Simulation summary

At the HSE06 level, BaSr2Te3 in C2/c shows a cell volume (Z = 4) of 950.1 Å³.

According to r²SCAN+rVV10, Fe2ZrS7 in Pmn21 has a cell volume (Z = 8) of 1321 Å³ and a volume per atom of 16.51 Å³.

At the SevenNet-0 (machine-learned potential) level, YInSi$_2$O$_7$ in C2 shows a cell volume V (Z = 2) of 283.2 Å³.

At the r²SCAN level, RbCa$_2$Th$_2$Ti$_4$VO$_{16}$ in C2/c shows a volume of the unit cell of 1329 Å³, a number of formula units Z of 4 and a volume per atom of 12.78 Å³.